When Ni2CuSn (Fm-3m) is calculated with MACE-MPA-0 (machine-learned potential), the volume of the conventional unit cell is 213.3 Å³, the number of formula units Z is 4 and the volume per atom is 13.33 Å³.
When cubic intermetallic LuNi4Au (F-43m) is calculated with r2SCAN+rVV10, the volume of the conventional unit cell (24 atoms) is 316.6 Å³.
We ran r2SCAN meta-GGA on rhombohedral gadolinium hafnium nitride (GdHfN2) (R-3m) and found that its volume of the conventional unit cell (hexagonal axes, 12 atoms) is 158.0 Å³.
When fcc nickel hydride is calculated with DFT (PBE), the volume of the conventional unit cell is 51.59 Å³ and the number of formula units Z is 4.
We ran MACE-MPA-0 (machine-learned potential) on cubic intermetallic HfCu4Au (F-43m) and found that its volume of the conventional unit cell is 334.7 Å³ and its number of formula units Z is 4.
When tetragonal KHF2 (potassium hydrogen difluoride) (I4/mcm) is calculated with DFT (PBE), the volume of the conventional unit cell (Z = 4) is 227.7 Å³.
We ran DFT (PBE) on La3ScO6 (R-3) and found that its volume of the conventional unit cell (hexagonal axes, Z = 6) is 1003 Å³.
When α-quartz silicon dioxide (P3221) is calculated with DFT-LDA, the volume of the conventional unit cell is 110.9 Å³, the number of atoms in the cell is 9 and the volume per atom is 12.32 Å³.
When trigonal Pb3Zn3Se5Te (P3m1) is calculated with DFT (PBEsol), the volume of the conventional unit cell (Z = 1) is 360.4 Å³ and the volume per atom is 30.04 Å³.
We ran SevenNet-0 (machine-learned potential) on rhombohedral intermetallic NiAu2In4 (R-3m) and found that its volume of the conventional unit cell (hexagonal axes, Z = 3) is 461.9 Å³.
We ran r2SCAN meta-GGA on trigonal zirconium cadmium lead boride (Zr5Cd2PbB8) (P3m1) and found that its volume of the conventional unit cell is 216.5 Å³ and its number of atoms in the cell is 16.
When monoclinic LaBi6SbS12 (P21/m) is calculated with optB88-vdW, the volume of the conventional unit cell is 1017 Å³, the number of atoms in the cell is 40 and the volume per atom is 25.42 Å³.
When orthorhombic P2O5 (diphosphorus pentoxide) (Fdd2) is calculated with r2SCAN meta-GGA, the volume of the conventional unit cell is 705.6 Å³, the number of atoms in the cell is 56 and the volume per atom is 12.60 Å³.
We ran r2SCAN+D3 on monoclinic Na2LuSbTe4 (P2/m) and found that its volume of the conventional unit cell (8 atoms) is 243.6 Å³.
We ran MACE-MPA-0 (machine-learned potential) on rhombohedral molybdenum chromium nitride (Mo2CrN3) (R32) and found that its volume of the conventional unit cell (hexagonal axes) is 339.1 Å³, its number of atoms in the cell is 36 and its volume per atom is 9.420 Å³.
When monoclinic SnSeO5 (C2/c) is calculated with DFT (PBEsol), the volume of the conventional unit cell (Z = 4) is 404.0 Å³.